Simulation summary

AgS5Sr2U in Cmc21, no. 36 was studied in HSE, where its calculated band gap equals 1.38 eV. Within r2SCAN+U+rVV10, Na2AgMnBr6 in P1 is found to have a mean Bader charge (Na) of 0.88 e, a mean Bader charge (Ag) of 0.64 e, a mean Bader charge (Mn) of 1.39 e and a mean Bader charge (Br) of -0.63 e. Within r2SCAN+rVV10 with HSE06 band edges, a film of tetragonal LaCuOS(001) on orthorhombic Au2O3(110) is found to have a valence offset (film less substrate) of 0.50 eV and a conduction offset (film less substrate) of 0.86 eV. Within r²SCAN, CaSc6Se8 in Fm-3m, no. 225 is found to have an electrons per atom (filled shells, Sc 3d) of 1.9, a band centre from the Fermi level (filled shells, Sc 3d) of -3.48 eV, an electrons per atom (filled shells, Se 4p) of 4.8 and a band centre from the Fermi level (filled shells, Se 4p) of -4.51 eV. Within HISS, AsBi2Sc4Te in Cmmm, no. 65 (remark: without LO-TO splitting) is found to have a top optical phonon of 267 cm⁻¹. Within PET-OMAD-S (machine-learned potential), Ca8Co in Fm-3m, no. 225 (uniaxial ε_[110] = +1.5%, ε⊥ = 0) is found to have an energy relative to the unstrained cell of 1.013 meV/atom and a uniaxial stress, positive in tension of 0.562 GPa. Within r²SCAN, Fe3RhPt6 in P21/m is found to have a sizes of spin moments (with spin-orbit coupling, Fe) of 3.39 μB, a sizes of spin moments (with spin-orbit coupling, Rh) of 0.97 μB and a net spin moment (with spin-orbit coupling) of 13.18 μB per formula unit. Within r²SCAN, BiO9Ta3 in P21/m, no. 11 is found to have a bulk modulus of 120 GPa. Within r2SCAN+SOC, neutral calcium on the palladium site in Ca2Pd3Si in R-3m, no. 166 (supercell of 24 atoms) is found to have a density of states within about 0.4 eV of the Fermi level of 0.389 states/eV per atom. Within N12, zinc-blende AlN is found to have a mean electronic relative permittivity of 4.540, a long-wavelength refractive index (mean over directions) of 2.131 and a birefringence (extraordinary less ordinary index) of 0.000. In the lab, it shows an electronic permittivity of 4.2 (zinc blende). In the lab, AlN (P63mc) shows a refractive index of 2.11 (at 1550 nm, 300 K). Within r²SCAN, CaPt2TiZn in I-4m2, no. 119 is found to have a field gradient Vzz (Ca) of 2.85 ×10²¹ V/m², a field gradient's asymmetry (Ca) of 0.00, a quadrupole coupling size (Ca) of 2.81 MHz, a highest NQR line (Ca) of 0.602 MHz, a field gradient Vzz (Ti) of 0.67 ×10²¹ V/m² and a field gradient's asymmetry (Ti) of 0.00. Within HSE, BPSi2 in I-42d, no. 122 is found to have a calculated band gap of 0.94 eV. Pd6Pt2Zr in P42/mnm, no. 136 was studied in r²SCAN, where its field gradient Vzz (Zr) equals 3.15 ×10²¹ V/m², its field gradient's asymmetry (Zr) equals 0.18, its quadrupole coupling size (Zr) equals 13.4 MHz and its highest NQR line (Zr) equals 4.00 MHz. Within r2SCAN+rVV10, ClHgInS in R3m, no. 160 is found to have an energy above hull of 77 meV/atom, a cohesive energy of 2.68 eV/atom, a density of 5.89 g/cm³ and a formation energy with spin-orbit coupling of -0.713 eV/atom. Within HISS, Ga2MgSrZn in I-4m2, no. 119 is found to have a lowest optical phonon at the zone centre (negative if imaginary) of 96.80 cm⁻¹. Ba3Mg2Zn4 in C2/m, no. 12 was studied in r²SCAN, where its bulk modulus equals 25 GPa.